First-principles data

We ran r2SCAN+rVV10 on Ba2CuAgP2 in P-6m2 and found that its lightness (L*) is 72, its a* (CIELAB colour) is -3, its CIELAB b* is 5 and its CIELAB chroma C* is 6.
We ran r2SCAN+rVV10 with HSE06 band edges on a Mn-for-Au substitution in K₂AuP in Cmcm, No. 63 and found that its zero-phonon line (ZPL) for electron capture at q = +1 is 0.76 eV, its relaxation energy E_rel (electron capture, initial charge +1) is 0.20 eV, its PL peak position for radiative electron capture by the +1 charge state is 0.56 eV and its luminescence band width at 300 K for capture of an electron by the defect with charge +1 is 0.24 eV.
We ran GW (G0W0@r2SCAN) on Ba₃MgPtO₆ in R3̄c, No. 167 and found that its calculated minimum direct band gap is 4.83 eV, its renormalisation factor Z at the valence-band maximum is 0.76, its spectral weight of the quasiparticle peak at the CBM is 0.80, its calculated E_gap with SO coupling is 4.68 eV and its calculated min. direct gap (incl. SOC) is 4.75 eV.
When TiCu2Ga in F-43m is calculated with SevenNet-0 (machine-learned potential), the bulk modulus B is 133 GPa.
When Sr₂Hf₃O₈ in C2/m, No. 12 is calculated with r²SCAN, the temperature derivative of the valence band maximum energy at 300 K without thermal expansion is 0.52 meV/K, the ZPR_v at fixed lattice constants is 324 meV and the phonon-induced shift of the valence band top at T = 300 K in a fixed cell is 414 meV.
When CaZrBi in P4/nmm is calculated with r2SCAN+rVV10, the plasma frequency ωp is 2.59 eV, the square root of the mean-square Fermi velocity is 5.17 ×10⁵ m/s, the ρλ is 38.1 ×10⁻¹⁶ Ω m², the minimum plasma frequency is 0.46 eV, the ωp,max is 3.16 eV and the best-axis ρλ is 25.6 ×10⁻¹⁶ Ω m².
We ran r²SCAN on Ba₂Ag₄BiAs₃ in P4̄m2, No. 115 and found that its length of lattice vector a is 4.639 Å, its unit-cell parameter c is 11.54 Å, its crystal density is 7.625 g/cm³, its average nearest-neighbor distance is 2.856 Å and its Bi–neighbour distance averaged over the 4 closest atoms is 2.872 Å.
When BaAl2Te4 in P4/nbm is calculated with r2SCAN+rVV10, the square root of the per-axis mean-square displacement (MSD) of Ba at 298 K is 0.131 Å, the square root of the per-axis mean-square displacement (MSD) of Al at 298 K is 0.117 Å and the square root of the per-axis mean-square displacement (MSD) of Te at 298 K is 0.118 Å.